Calculations on FeSi-type GeRu (+1.5% equibiaxial strain in (111)) with DFT-HSE06 yield a volume of 14.4 Å³ per atom.
With DFT-r2SCAN, we obtain for AgLa<sub>2</sub>Pt (space group P2<sub>1</sub>/m) a La 5d partial density of states at the Fermi level per eV per La atom of 1.13, a La 4f partial density of states at the Fermi level per eV per La atom of 0.11, a Pt 5d partial density of states at the Fermi level per eV per Pt atom of 0.13 and an Ag 4d partial density of states at the Fermi level per eV per Ag atom of 0.037.
Calculations on Br<sub>3</sub>RbSe (space group P1) with r2SCAN+rVV10 shifted to the HSE06 gap yield a n<sub>∞</sub> of 2.28, an electronic contribution to the dielectric constant of 5.21, a 589 nm refractive index of 2.52, a Δn (long-wavelength limit) of 0.365, a birefringence at a wavelength of 589 nm of 0.516 and a direct absorption onset at α = 1 μm⁻¹ of 2.87 eV.
Calculations on CoPdSc<sub>2</sub> (space group P4/mmm) with r2SCAN with spin–orbit coupling yield an orbital moment per Co atom (M ∥ c) of 0.050 Bohr magnetons and an orbital moment of Co for a-axis magnetisation of 0.048 Bohr magnetons.